Simulation summary

Compound & Space group & Case & Method & Remark & Result \\
\hline
CrFe5Ni6 & C2/m & (100) surface, 18.2 Å film & BEEF-vdW & doubtful: it includes the strain energy of another functional's geometry & surface formation energy 2.13 J/m^2 \\
MoSi$_{2}$N$_{4}$/BiI$_{3}$ bilayer & - & - & HSE06 with r2SCAN's spin-orbit shift & - & computed energy gap of BiI$_{3}$ 2.164 eV; computed energy gap of MoSi$_{2}$N$_{4}$ 2.396 eV \\
CeV$_{2}$F$_{8}$ & C2/m & - & HSE & - & magnitude of the largest V magnetic moment within atomic spheres 1.87 μB; magnitude of the largest Ce magnetic moment within atomic spheres 0.94 μB \\
Li$_{2}$AgVS$_{4}$ & P-42m & - & r2SCAN + spin-orbit coupling & - & energy separation of the spin-split valence bands 0.00 meV; CB spin splitting 0.00 meV \\
SbPO2Cl6 & P21/c & - & r2SCAN+rVV10 & - & V$_{zz}$(Sb) -11.9 ×10²¹ V/m²; Sb quadrupolar asymmetry parameter η$_{Q}$ 0.42; abs(C$_{Q}$) for Sb 156 MHz; highest Sb NQR frequency 45.5 MHz; V$_{zz}$(P) 3.24 ×10²¹ V/m²; P quadrupolar asymmetry parameter η$_{Q}$ 1 \\
T-YNbO$_{4}$ & - & - & GGA-PBEsol & - & lowest zone-center optical phonon frequency (negative if imaginary) 101.2 cm^-1 \\
Sc$_{2}$PtB$_{6}$ & Pbam & - & r²SCAN & - & N(E$_{F}$) 0.26 per eV per atom \\
Sr$_{6}$CaZr(BO$_{3}$)$_{6}$ & R-3 & nitrogen atom occupying an oxygen lattice site, 18f site at (0.04, 0.16, 0.38) & r2SCAN with HSE06 band edges & - & photoluminescence linewidth at 300 K for recombination of a conduction-band electron with the defect in charge state 0 0.80 eV \\
Cu2ZnGeTe4 & I-4 & - & HSE & - & computed minimum direct band gap 0.76 eV; computed SOC-corrected band gap 0.33 eV; computed lowest direct bandgap including spin-orbit interaction 0.51 eV \\
PtS$_{2}$ & P2$_{1}$/c & - & r2SCAN+rVV10 & - & in-plane effective electron mass m*$_{e}$,∥ 0.56 m_0; density-of-states mass of conduction electrons 2.0 m_0; effective density of states at the conduction band edge at 300 K 7.2e+19 cm⁻³; energy offset of the second conduction band from the first 0.00 eV; hole effective mass m$_{p}$* 0.66 m_0; in-plane hole mass 0.53 m_0 \\
CuAl & P-6m2 & - & r²SCAN & - & N(E$_{F}$) 0.21 per eV per atom \\
CaRhCu & Imma & - & r²SCAN & - & N(E$_{F}$) 0.64 per eV per atom \\
Bi$_{25}$GaO$_{39}$ & P1 & nickel atom occupying a gallium lattice site & r2SCAN with HSE06 band edges & - & ZPL (h⁺ capture at q = -1) 1.92 eV; relaxation energy E$_{rel}$ (hole capture, initial charge -1) 0.87 eV; ⟨ħω⟩ (h⁺ capture, initial q = -1) 53 meV; HR factor S, lower limit (h⁺ capture, charge state -1) 16.4; vertical emission energy for radiative hole capture by the -1 state 1.06 eV \\
KGdPdO3 & C2/m & - & HSE & - & computed minimum direct band gap 2.71 eV \\
MgIrIn & P4$_{2}$/mmc & - & r²SCAN & - & G 57.8 GPa; Young's modulus E 148 GPa; lateral contraction ratio ν 0.28; D$_{calc}$ 8.99 g/cc; bulk modulus 111 GPa; universal anisotropic index 0.75 \\
eta-TiNi$_{3}$ & - & - & r²SCAN & - & elastic tensor component C$_{11}$ 370 GPa; elastic tensor component C$_{12}$ 148 GPa; elastic tensor component C$_{13}$ 123 GPa; elastic tensor component C$_{33}$ 401 GPa; elastic tensor component C$_{44}$ 92.3 GPa \\
TlIrIO$_{6}$ & P312 & - & HSE & - & magnitude of the largest Ir magnetic moment within atomic spheres 0.46 μB; magnitude of the largest O magnetic moment within atomic spheres 0.13 μB \\
CsTaAsPO$_{8}$ & Cm & - & SevenNet-l3i5 (machine-learned potential) & - & heat of formation -2.17 eV per atom \\
Bi2O2(SO3) & P1 & - & G0W0@r2SCAN & - & computed electronic energy gap E$_{g}$ in the G0W0 approximation 3.64 eV \\
ScCdGa & P-6m2 & - & PET-OMat-S (machine-learned potential) & - & lowest zone-center optical phonon frequency (negative if imaginary) 56.79 cm^-1 \\
Tl$_{2}$RuBr$_{6}$ & C2/m & - & r2SCAN+rVV10 & - & convex hull distance ΔE$_{hull}$ 0.0 meV atom⁻¹; cohesive energy of the solid 2.93 eV per atom; D$_{calc}$ 6.27 g/cc; formation energy with SOC -0.638 eV per atom \\
Sr4Sb2O & I4mm & +2.4% biaxial strain in the (001) plane & GGA-PBEsol & doubtful: two programs disagree under PBEsol & ε(0) 35.5 \\
MoFeAl$_{2}$ & P4/mmm & - & r²SCAN & - & distance between the nearest iron and aluminum atoms 2.57 Å; smallest molybdenum–molybdenum separation d$_{min}$ 2.73 Å \\
Ba2Au3SnSb4 & P-4m2 & 121Sb Mössbauer spectrum & r2SCAN+rVV10 & - & mean IS (vs. InSb) -0.84 mm/s \\
TiCu$_{4}$Zn$_{3}$ & P4/mmm & - & r²SCAN & - & spectral reflectance R(λ) at 450 nm 54 %; spectral reflectance R(λ) at 550 nm 51 %; spectral reflectance R(λ) at 633 nm 51 %; spectral reflectance R(λ) at 650 nm 51 % \\
HfPd$_{12}$Sn$_{3}$ & P4/mmm & - & r²SCAN & - & computed E$_{g}$ 0.00 eV \\
Ti$_{4}$Nb$_{4}$Ta$_{4}$CoCu$_{3}$ & P-43m & - & MACE-MPA-0 (machine-learned potential) & - & bulk modulus 156 GPa \\
Mg$_{5}$CdTe$_{6}$ & Pm & - & GGA-PBEsol & - & average volume per atom 33.5 Å³ per atom \\
BiSc2WO8 & Cmmm & - & r²SCAN & - & abs. cross section per particle volume (small sphere in water, 400–700 nm) 6.6 μm²/μm³; abs. cross section per particle volume (small sphere in water, 700–1350 nm) 13 μm²/μm³ \\
Rb$_{3}$Ge$_{2}$TaO$_{8}$ & P-3m1 & - & r2SCAN + spin-orbit coupling & - & energy separation of the spin-split valence bands 0.00 meV; valence-band spin-splitting strength α$_{v}$ 0.00 eV Å; CB spin splitting 0.00 meV; spin-splitting strength α in the conduction band 0.00 eV Å \\
SrZn$_{2}$O$_{3}$ & Immm & - & r²SCAN & - & average volume per atom 12.3 Å³ per atom \\
SrSiF$_{6}$ & Fm-3m & - & r²SCAN & - & ratio of bulk to shear moduli (K/G) 2.64; longitudinal wave velocity 5.63 km/s; sound velocity v$_{T}$ (shear mode) 2.82 km/s; average elastic wave velocity v$_{m}$ 3.17 km/s; Debye temperature 365 K; minimal lattice thermal conductivity (k$_{min}$) 0.94 W/m-K \\